Computed values

[r2SCAN meta-GGA] Rb4IO5 (space group I4): E_form = -1.23 eV atom⁻¹
[r2SCAN with spin–orbit coupling] Y2FeAuC (space group P4/mmm): Fe orbital moment for magnetization along the c axis = 0.049 μB, μ_orb of Au (spins ∥ a) = -0.005 μB
[DD-RSH-CAM with spin-orbit coupling] KCu2AsS3 (space group P-1): calculated DD-RSH-CAM direct–fundamental gap difference Eg,dir − Eg = 0.03 eV
[r2SCAN meta-GGA] KGW (space group C2/c): elastic tensor component C44 = 58.0 GPa, elastic tensor component C55 = 52.9 GPa, elastic tensor component C66 = 44.4 GPa, elastic tensor component C15 = -0.4 GPa, elastic tensor component C25 = 10.7 GPa, elastic tensor component C35 = 23.6 GPa
[DFT (PBEsol)] tetragonal yttrium niobate, [001] axis strained by +1.5%, remaining dimensions unchanged: min. optical phonon freq. at Γ (imag. as negative) = 98.51 1/cm, mean electronic dielectric constant ε∞ = 4.814, zero-frequency electronic refractive index (directional average) = 2.194, Δn (ne − no) = -0.063
[r2SCAN+rVV10] FeVSe2 (space group P-4m2), calculated at 300 K: median speed of the phonons responsible for heat conduction along the easiest heat-flow direction = 1.9 km s⁻¹, median τ of heat-carrying phonons along the κ_max direction = 18 ps
[r2SCAN meta-GGA] Ba3Al2N4 (space group Pnna), calculated at 300 K: median speed of the phonons responsible for heat conduction along the easiest heat-flow direction = 2.7 km s⁻¹, median τ of heat-carrying phonons along the κ_max direction = 1.3 ps
[r2SCAN+rVV10 with HSE06 band edges] BaSr2As2 (space group P-3m1), Co substituting for Sr (Co_Sr), optimal growth conditions for forming the defect: defect formation energy at mid-gap = 2.20 eV
[r2SCAN+U] Ga2CrSbO8 (space group Cmmm): electron effective mass along [010] = 2.2 m0, conduction-band effective mass along a = 3.3 m0, electron effective mass along c = 15 m0
[HSE06 hybrid DFT] Ti3MoC3N (space group R3m), biaxially strained by -1.5% in the (10-10) plane: calculated VBM–CBM gap = 0.00 eV
[PET-MAD-S 1.6 (machine-learned potential)] Si6GeCSn4 (space group C2), +2.4% biaxial strain in (001), no Poisson relaxation (remark: without LO-TO splitting): top zone-centre optical mode = 552 1/cm
[r2SCAN meta-GGA] Hf3Mn2Zn (space group P4/mmm): cell volume per atom = 17.6 Å³ per atom